## barium magnesium rhodium oxide (Ba3MgRh2O9) (P-3m1)
r²SCAN results
calculated bandgap: 0.00 eV

## O2Te (P-1)
HSE06 results
calculated bandgap: 3.76 eV
experimental value: O2Te (P41212): optical gap 3.5 eV

## cesium palladium fluoride (CsPdF3) (Pm-3m)
HSE06 results
calculated bandgap: 3.63 eV

## Ba2MgAs2 (Cmc21)
RS-DDH results
calculated bandgap: 1.59 eV

## F2MgO6Se2 (P-3)
HSE06 results
calculated bandgap: 5.91 eV

## Hf(SO4)2·4H2O (Fddd)
HSE06 results
calculated bandgap: 6.66 eV

## rubidium gold fluoride (RbAuF4) (I4/mcm)
HSE06 results
calculated bandgap: 4.72 eV

## cerium americium selenide (CeAmSe3) (Cmcm)
HSE06 results
calculated bandgap: 0.66 eV

## potassium cadmium phosphide (K4CdP2) (R-3m)
HSE06 results
calculated bandgap: 1.58 eV

## strontium calcium telluride (SrCa2Te3) (Immm), (010) slab, 9.6 Å film
HSE06 results
calculated bandgap: 2.63 eV

## (Bi0.979La0.021)2S3 (Pnma), substitutionally disordered alloy
HSE06 results
calculated bandgap: 2.01 eV

## CPb5Si10 (P3m1), on the lattice of Sn5Si10C
HSE06 results
calculated bandgap: 0.00 eV

## Ba4Sb4Si (P4_2/nmc)
r²SCAN results
calculated bandgap: 0.29 eV

## CHf2N3Zr2 (P-3m1)
HSE06 results
calculated bandgap: 0.00 eV

## C8H6CrSe4 (P-1)
r²SCAN results
calculated bandgap: 1.85 eV

## thallium aluminum oxide (TlAlO3) (Pnma)
HSE06 results
calculated bandgap: 2.06 eV